Formula & Symmetry & System & Functional & Remark & Result \\
\hline
orthorhombic Mg$_2$ZnCd$_2$O$_5$ & Imm2, orthorhombic & - & DFT (LDA) & - & volume 13 Å³/atom \\
monoclinic Mg$_2$Te$_3$O$_8$ & C2/c, monoclinic & - & DFT-HSE06 & - & computed band gap 4.8 eV \\
rhombohedral LaRhSi$_2$ & R-3m, rhombohedral & - & DFT-PBEsol & - & elastic Debye temperature 340.1 K \\
Ca2Sb & I4/mmm & at 300 K & r²SCAN+rVV10 & - & lattice thermal conductivity within one 100 nm grain (a) 3.3 W/(m K); lattice thermal conductivity within one 100 nm grain (b) 3.3 W/(m K); lattice thermal conductivity within one 100 nm grain (c) 1.9 W/(m K) \\
rhombohedral Li$_4$Re$_3$O$_8$ & R-3m, rhombohedral & - & DFT-r2SCAN & - & mean Bader charge (Li) 0.90 e; mean Bader charge (Re) 2.04 e; mean Bader charge (O) -1.21 e \\
Cu3NbSe2S2 & Cmm2 & F on S's site, in the growth that favours it most & r²SCAN with HSE06 band edges & - & formation energy with Fermi level in mid gap 2.05 eV \\
Nb3Cl7 & Cmce & - & DFT-HSE06 & - & computed band gap 1.4 eV \\
tetragonal AgGaS$_2$ & - & cobalt at the gallium position (Co$_\text{Ga}$) & DD-RSH-CAM & - & transition level above valence band (0/-1) 0.15 eV; transition level below conduction band (0/-1) 2.64 eV \\
orthorhombic Fe$_2$Co$_3$Si & Cmmm, orthorhombic & - & DFT-r2SCAN & - & log moment slope with log volume 0.46; hydrostatic bulk modulus 207 GPa \\
Cmcm YGe(010) on Pm-3m KZnF3(110) & - & - & r²SCAN+rVV10 with HSE06 band edges & this method failed a lab check: a barrier's change between two metals on one substrate & electron barrier 1.68 eV; hole barrier 4.69 eV \\
orthorhombic SrPd$_2$Al & Pmmn, orthorhombic & (010) slab, 13.8 Å thick layer & DFT (LDA) & - & work function 4.0 eV \\
monoclinic HfSn$_3$S$_5$Se$_3$ & Cm, monoclinic & - & DFT-r2SCAN & - & lattice constant a 12.85 Å; lattice constant b 7.622 Å; lattice constant c 7.430 Å \\
tetragonal PtSeCl & P4$_2$/mmc, tetragonal & - & DFT-r2SCAN & - & field gradient Vzz (Se) 4.16 ×10²¹ V/m²; field gradient's asymmetry (Se) 0.91; field gradient Vzz (Cl) -17.9 ×10²¹ V/m²; field gradient's asymmetry (Cl) 0.47; quadrupole coupling size (Cl) 35.5 MHz; highest NQR line (Cl) 18.4 MHz \\
tetragonal Ni$_8$Au & I4/mmm, tetragonal & - & DFT-r2SCAN & metallic, and in good metals electrons carry most of the heat & bulk over shear modulus 2.33; longitudinal sound speed 5.46 km/s; transverse sound speed 2.85 km/s; mean sound speed 3.19 km/s; Debye temperature 423 K; minimum lattice thermal conductivity 1.2 W/(m K) \\
Pm-3m LaMg(110)/Pm-3m LaAlO$_3$(110) interface & - & - & r²SCAN+rVV10 & - & shortest distance across 2.09 Å; interface dipole 0.06 eV \\
tetragonal CoAl$_2$ & I4/mmm, tetragonal & - & DFT-r2SCAN & - & mean interband ε2 from 800 to 2500 nm 14 \\
HfTaC2 & P4/mmm & - & vdW-DF-C09 & - & density of states within about 0.2 eV of the Fermi level 0.265 states/eV per atom; mean Fermi velocity 8.031 10⁵ m/s \\
SrPd2Au4 & I4/mmm & - & DFT-r2SCAN & - & formation energy -0.5 eV/atom \\
monoclinic Ca$_2$AlSbO$_6$ & C2/m, monoclinic & - & SevenNet-0+D3(BJ) (machine-learned potential) & - & lowest optical phonon at the zone centre (negative if imaginary) 66.99 cm⁻¹ \\
tetragonal Hf$_2$VGa$_2$ & P4/mbm, tetragonal & - & DFT-r2SCAN & - & largest spin moment within a sphere 2.17 μB; best other order less best altermagnet -123 meV per magnetic atom \\
orthorhombic TaMo$_5$ & Cmmm, orthorhombic & - & DFT-r2SCAN & - & states at the Fermi level per eV per atom of its element (Ta 5d) 0.25; states at the Fermi level per eV per atom of its element (Mo 4d) 0.42 \\
AlAs0.3125P0.6875/In0.1875Al0.8125P on GaP(001) & - & - & HSE06 with spin–orbit coupling & - & electron barrier from the first layer into the second 0.0495 eV; hole barrier from the first layer into the second 0.0803 eV; computed first layer's gap 1.94 eV; computed second layer's gap 2.07 eV \\
α-SnO & P4/nmm & vacancy of Sn next to a vacancy of Sn & DFT-r2SCAN & v_Sn–v_Sn(-4) may not be converged & lowest energy found relative to the nearest pair (charge -4, 4.94 Å apart) 0.05 eV \\
Pt4Pd3Si & I4/mmm & - & SevenNet-0 (machine-learned potential) & - & lowest optical phonon at the zone centre (negative if imaginary) -122.4 cm⁻¹ \\